Calculated properties

## Y₃In₃TiTe₈ in No. 166
r²SCAN+rVV10 results
average on-site harmonic force constant for yttrium: 99 N/m
average on-site harmonic force constant for indium: 31 N/m
average on-site harmonic force constant for titanium: 83 N/m
average on-site harmonic force constant for tellurium: 76 N/m

## L12 NbZn₃
r²SCAN results
average on-site harmonic force constant for niobium: 218 N/m
average on-site harmonic force constant for zinc: 102 N/m

## MnV4Se8 in F-43m
r²SCAN results
average on-site harmonic force constant for manganese: 127 N/m
average on-site harmonic force constant for vanadium: 160 N/m
average on-site harmonic force constant for selenium: 124 N/m

## CaZr(SO₄)₃ in No. 161
r²SCAN results
average on-site harmonic force constant for calcium: 154 N/m
average on-site harmonic force constant for zirconium: 382 N/m
average on-site harmonic force constant for sulfur: 1266 N/m
average on-site harmonic force constant for oxygen: 377 N/m

## MgSiTeO₆ in No. 163
r²SCAN results
average on-site harmonic force constant for magnesium: 113 N/m
average on-site harmonic force constant for silicon: 483 N/m
average on-site harmonic force constant for tellurium: 846 N/m
average on-site harmonic force constant for oxygen: 297 N/m

## BaP₈ in No. 2
r²SCAN results
average on-site harmonic force constant for barium: 58 N/m
average on-site harmonic force constant for phosphorus: 185 N/m

## Cs₃AlGe₂O₇ in No. 15
r²SCAN results
average on-site harmonic force constant for cesium: 34 N/m
average on-site harmonic force constant for aluminum: 455 N/m
average on-site harmonic force constant for germanium: 595 N/m
average on-site harmonic force constant for oxygen: 252 N/m

## SrAs2S4 in P1
r²SCAN+rVV10 results
average on-site harmonic force constant for strontium: 71 N/m
average on-site harmonic force constant for arsenic: 173 N/m
average on-site harmonic force constant for sulfur: 112 N/m

## BaSbF₅ in No. 57
r²SCAN results
average on-site harmonic force constant for barium: 102 N/m
average on-site harmonic force constant for antimony: 321 N/m
average on-site harmonic force constant for fluorine: 92 N/m

## La₂Pd₂O₇ in No. 227
r²SCAN results
average on-site harmonic force constant for lanthanum: 212 N/m
average on-site harmonic force constant for palladium: 457 N/m
average on-site harmonic force constant for oxygen: 179 N/m

## BaFe₂P₂ in No. 139
r²SCAN results
average on-site harmonic force constant for barium: 60 N/m
average on-site harmonic force constant for iron: 164 N/m
average on-site harmonic force constant for phosphorus: 148 N/m

## Ba₂VS₃F₂ in No. 62
r²SCAN results
average on-site harmonic force constant for barium: 91 N/m
average on-site harmonic force constant for vanadium: 282 N/m
average on-site harmonic force constant for sulfur: 117 N/m
average on-site harmonic force constant for fluorine: 56 N/m